{"formula": "β-B2O3", "sg": "Cmc21", "xc": "r²SCAN+D3(BJ)", "unit cell volume (20 atoms) [Å³]": 147.8}
{"formula": "orthorhombic Sb2Se3", "sg": "Pnma", "xc": "rev-vdW-DF2", "unit cell volume (Z = 4) [Å³]": 547.2}
{"formula": "tetragonal MnOs4C2P", "sg": "I4/mcm, no. 140", "xc": "DFT (PBE)", "unit cell volume [Å³]": 395.8, "number of formula units Z": 4}
{"formula": "monoclinic Si2Ge3C", "sg": "Cm, no. 8", "xc": "HSE12s", "unit cell volume (Z = 2) [Å³]": 208.0}
{"formula": "AcAuTeO6", "sg": "P312", "xc": "mBEEF", "unit cell volume [Å³]": 136.4, "number of atoms in the cell": 9, "volume per atom [Å³]": 15.15}
{"formula": "monoclinic C2N4O4Se3", "sg": "C2/c, no. 15", "xc": "r²SCAN+D3(BJ)", "unit cell volume [Å³]": 829.4, "number of formula units Z": 4, "volume per atom [Å³]": 15.95}
{"formula": "monoclinic titanium niobium nitride (Ti4NbN5)", "sg": "C2/m, no. 12", "xc": "SevenNet-l3i5 (machine-learned potential)", "unit cell volume (20 atoms) [Å³]": 197.4}
{"formula": "cubic intermetallic PtCo3", "sg": "Pm-3m, no. 221", "xc": "WC", "unit cell volume (4 atoms) [Å³]": 47.03}
{"formula": "Mg2PtSi", "sg": "P63/mmc", "xc": "DFT (r2SCAN)", "unit cell volume [Å³]": 134.8, "number of atoms in the cell": 8}
{"formula": "PbGdV2O5", "sg": "P4/mmm", "xc": "DFT (PBEsol)", "remark": "doubtful", "unit cell volume [Å³]": 107.3, "number of formula units Z": 1}
{"formula": "HfZrVN2", "sg": "R3m", "xc": "PET-OMAD-S (machine-learned potential)", "unit cell volume (hexagonal axes, 15 atoms) [Å³]": 185.6}
{"formula": "TiMo2S6", "sg": "Cm", "xc": "rVV10", "unit cell volume (Z = 2) [Å³]": 336.2}